Computed values

At the r2SCAN+DMFT at 600 K with a fixed double counting level, hexagonal CrAl₄C₄ [No. 194] (double counting: fixed, bands: r2scan, kelvin: 600) shows a proportion of states on the magnetic ions at the poorer edge of the DMFT band gap, defined as 0 if the gap is absent or set by a broad band of 0.00 %.
At the r²SCAN level, Ag6Au5Zn [C2/m] shows an EFG Vzz (Zn) of 1.89 ×10²¹ V/m², a ηQ(Zn) of 0.35, an abs(CQ) for Zn of 5.57 MHz and a highest ν_NQR(Zn) of 1.63 MHz.